We ran r2SCAN+rVV10 on In2SrTe2Se2 (space group Cccm) and found that its static permittivity εs in the screened Coulomb potential of a point charge is 13.7.